Calculated properties

Crystal & Symmetry & System & Theory & Mean hole mass in HSE06 [mₑ] \\
\hline
Sr4Sb2Se & Cc & carriers: both & HSE06 with spin-orbit coupling where it matters, averaged at 300 K, over all directions & 0.43 \\